First-principles data

When Hg vacancy in Cu2HgSiS4 (Pmn21) (in the growth that favours it most) is calculated with r2SCAN with HSE06 band edges (remark: further charges may be stable), the formation energy with Fermi level in mid gap is 0.82 eV. When a Se-on-S antisite defect (Se_S) in ordered BeSe0.5S0.5 (#122) (under the most favorable growth conditions for the defect) is calculated with r2SCAN with HSE06 band edges, the formation energy with Fermi level in mid gap is 0.03 eV. We ran r2SCAN with HSE06 band edges on O vacancy in Ca3Al2O6 (I4/mmm) (site 8g at 0 0.5 0.08, in the growth that favours it most) and found that its formation energy with Fermi level in mid gap is -0.69 eV. We ran r2SCAN with HSE06 band edges on a Ta-for-Li substitution (Ta_Li) in ferroelectric LiNbO3 (under the most favorable growth conditions for the defect) (remark: further charges may be stable) and found that its formation energy with Fermi level in mid gap is -4.36 eV. We ran r2SCAN with HSE06 band edges on a Sm-for-Sr substitution (Sm_Sr) in tetragonal SrZrO3 (#140) (under the most favorable growth conditions for the defect) (remark: The perfect crystal gains by a distortion that a defect or a carrier set off in another calculation, so it is probably unstable at 0 K, and these numbers are for the undistorted form) and found that its formation energy with Fermi level in mid gap is -1.66 eV. We ran r2SCAN+rVV10 with HSE06 band edges on a Hg-on-S antisite defect (Hg_S) in MgHg2S3 (#44) (4d position, fractional coordinates 0, 0.16, 0.25, optimal growth conditions for forming this defect) (remark: From another starting structure this defect rearranged the whole cell, so a lower form exists, its energies are upper limits, and its levels may be wrong) and found that its formation energy with Fermi level in mid gap is 0.84 eV. We ran r2SCAN with HSE06 band edges on interstitial H in LaAlO3 (Cmcm) (in the growth that favours it most) and found that its formation energy with Fermi level in mid gap is 0.95 eV. When a B vacancy (V_B) in Ba6SrZr(BO3)6 (#148) (under the most favorable growth conditions for the defect) is calculated with r2SCAN with HSE06 band edges (remark: further charges may be stable), the formation energy with Fermi level in mid gap is 2.22 eV.